DD-RSH-CAM gives a neodymium vacancy defect in huntite-type B4Ga3NdO12 (remark: further charges may be stable; 4f levels left out) a transition level above valence band (+1/-3) of 2.97 eV and a transition level below conduction band (+1/-3) of 5.56 eV.
HSE06 hybrid DFT gives Li on Ca's site in CaSnO3 (R-3) a transition level above valence band (+1/0) of 0.75 eV, a transition level below conduction band (+1/0) of 4.05 eV, a transition level above valence band (0/-1) of 0.83 eV and a transition level below conduction band (0/-1) of 3.97 eV.
HSE06 hybrid DFT predicts that O vacancy in Cd2B2O5 (P-1) (site 2i at 0.27 0.7 0.06) (remark: further charges may be stable) has a transition level above valence band (+2/0) of 2.65 eV and a transition level below conduction band (+2/0) of 1.71 eV.
r2SCAN meta-GGA predicts that V on Zr's site in amorphous Zr2Al2O7 (mean over sites) (remark: the same calculation in HSE06 failed its lab check; a learned potential made the glass) has a transition level above valence band (+1/0) of 1.57 eV, a transition level above valence band (0/-1) of 2.38 eV and a transition level above valence band (-1/-2) of 3.70 eV.
DD-RSH-CAM predicts that antisite platinum on the zinc sublattice in La2O6PtZn (P2_1/c) has a transition level above valence band (+2/+1) of 2.17 eV, a transition level below conduction band (+2/+1) of 2.09 eV, a transition level above valence band (+1/0) of 2.56 eV, a transition level below conduction band (+1/0) of 1.70 eV, a transition level above valence band (0/-1) of 3.83 eV and a transition level below conduction band (0/-1) of 0.43 eV.
r²SCAN with HSE06 band edges gives an oxygen vacancy defect in FO4Sb3 (P2_1/c) (reduced coordinates (0.38, 0.17, 0.53), position 4e) (remark: further charges may be stable) a transition level above valence band (+2/0) of 1.79 eV, a transition level below conduction band (+2/0) of 2.19 eV, a transition level above valence band (0/-2) of 3.09 eV and a transition level below conduction band (0/-2) of 0.90 eV.
HSE06 hybrid DFT gives the hydrogen interstitial in BeCdTe2 (I-42d) a transition level above valence band (+1/-1) of 1.02 eV and a transition level below conduction band (+1/-1) of 1.71 eV.
HSE06 hybrid DFT predicts that the phosphorus–vacancy complex (P_Si–Vac_Si) in zinc-blende Si0.5Ge0.5 (F-43m) (chemically ordered alloy) (remark: P_Si–v_Si(-1) can rearrange into a lower defect; P_Si–v_Si(-2) can rearrange into a lower defect; P_Si–v_Si can rearrange into a lower defect) has a transition level above valence band (-1/-2) of 0.82 eV and a transition level below conduction band (-1/-2) of 0.28 eV.
HSE06 hybrid DFT gives an oxygen vacancy defect in Hf16.67Si16.67O66.67 glass (avg. over sites) (remark: this method failed its lab check; a learned potential made the glass) a transition level above valence band (+2/+1) of 4.16 eV, a transition level below conduction band (+2/+1) of 1.78 eV, a transition level above valence band (+1/0) of 2.89 eV, a transition level below conduction band (+1/0) of 3.05 eV, a transition level above valence band (0/-1) of 5.46 eV and a transition level below conduction band (0/-1) of 0.48 eV.
r²SCAN with HSE06 band edges predicts that Ag on Cd's site in Li2CdSiS4 (Pmn21) (remark: further charges may be stable) has a transition level above valence band (0/-1) of 1.32 eV and a transition level below conduction band (0/-1) of 2.54 eV.
r2SCAN meta-GGA gives niobium substituting for hafnium in La18.18Hf18.18O63.64 glass (avg. over sites) (remark: the same calculation in HSE06 failed its lab check; a learned potential made the glass) a transition level above valence band (+1/0) of 3.21 eV and a transition level above valence band (0/-1) of 3.72 eV.
r²SCAN with HSE06 band edges gives antisite tin on the barium sublattice in Ba6Nb4O18Sn (R-3m) (Wyckoff position 6c at (0, 0, 0.09)) (remark: further charges may be stable) a transition level above valence band (+2/0) of 1.86 eV and a transition level below conduction band (+2/0) of 2.90 eV.
r²SCAN with HSE06 band edges gives nitrogen substituting for oxygen in CdMg2O3 (P-3m1) (Wyckoff position 2d (1/3, 2/3, 0.81)) a transition level above valence band (0/-1) of 1.97 eV and a transition level below conduction band (0/-1) of 1.68 eV.
r²SCAN with HSE06 band edges gives Si vacancy in Si2ON2 (Cmc21) (remark: further charges may be stable) a transition level above valence band (-3/-4) of 4.43 eV and a transition level below conduction band (-3/-4) of 2.17 eV.
HSE06 hybrid DFT gives antisite tellurium on the silver sublattice in Ag6O20Te4W3 (C2/c) (frac. coords [0.11, 0.15, 0.7], Wyckoff symbol 8f) a transition level above valence band (+3/+1) of 1.68 eV, a transition level below conduction band (+3/+1) of 2.21 eV, a transition level above valence band (+1/-1) of 2.05 eV and a transition level below conduction band (+1/-1) of 1.84 eV.
HSE06 hybrid DFT predicts that fluorine substituting for selenium in MoSSe (P-6m2) (remark: further charges may be stable) has a transition level above valence band (+1/0) of 0.90 eV and a transition level below conduction band (+1/0) of 0.09 eV.
r²SCAN with HSE06 band edges predicts that antisite arsenic on the boron sublattice in cubic AsB (F-43m) (remark: further charges may be stable) has a transition level above valence band (+2/+1) of 0.74 eV, a transition level below conduction band (+2/+1) of 1.09 eV, a transition level above valence band (+1/0) of 1.25 eV and a transition level below conduction band (+1/0) of 0.58 eV.
HSE06 hybrid DFT predicts that the lithium–fluorine complex (Li_Zn–F_i) in GaInO4Zn (P2/m) (chemically ordered alloy) (remark: Li_Zn–F_i(+2) can rearrange into a lower defect; Li_Zn–F_i can rearrange into a lower defect) has a transition level above valence band (+2/+1) of 0.07 eV and a transition level below conduction band (+2/+1) of 2.91 eV.
r2SCAN meta-GGA gives the nitrogen interstitial in Si33.33O66.67 glass (avg. over sites) (remark: the same calculation in HSE06 failed its lab check; a learned potential made the glass) a transition level above valence band (+1/0) of 1.34 eV, a transition level above valence band (0/-1) of 3.84 eV and a transition level above valence band (-1/-2) of 4.87 eV.
HSE06 hybrid DFT predicts that manganese substituting for palladium in O5PdSe2 (C2/c) (remark: further charges may be stable) has a transition level above valence band (+1/0) of 1.01 eV and a transition level below conduction band (+1/0) of 1.84 eV.
r²SCAN with HSE06 band edges gives the hydrogen interstitial in Cu2RbS4V (Ama2) a transition level above valence band (+1/0) of 0.96 eV and a transition level below conduction band (+1/0) of 1.18 eV.
DD-RSH-CAM predicts that a nitrogen vacancy defect in wurtsalt N2ZnZr (1c site (2/3, 1/3, 0.19)) (remark: further charges may be stable) has a transition level above valence band (0/-1) of 2.94 eV, a transition level below conduction band (0/-1) of 0.45 eV, a transition level above valence band (-1/-2) of 3.19 eV, a transition level below conduction band (-1/-2) of 0.20 eV, a transition level above valence band (-2/-3) of 3.20 eV and a transition level below conduction band (-2/-3) of 0.19 eV.
HSE06 hybrid DFT gives the silver interstitial in Y40O60 glass (avg. over sites) (remark: this method failed its lab check; a learned potential made the glass) a transition level above valence band (0/-1) of 3.49 eV, a transition level below conduction band (0/-1) of 1.66 eV, a transition level above valence band (+3/+1) of 1.07 eV, a transition level below conduction band (+3/+1) of 4.09 eV, a transition level above valence band (+1/-1) of 3.72 eV and a transition level below conduction band (+1/-1) of 1.44 eV.
r2SCAN meta-GGA predicts that silicon substituting for oxygen in Hf12.5Al25O62.5 glass (avg. over sites) (remark: the same calculation in HSE06 failed its lab check; a learned potential made the glass) has a transition level above valence band (+2/-2) of 3.36 eV.